MoTa$_2$ZrC$_3$ (Cm) was studied in r2SCAN meta-GGA, where its unit cell volume equals 175.1 Å³ and its number of atoms in the cell equals 14.

Within r2SCAN meta-GGA, Th2Zn17-type Co$_{17}$Y$_2$ is found to have a volume of the conventional unit cell (hexagonal axes, Z = 3) of 715.9 Å³.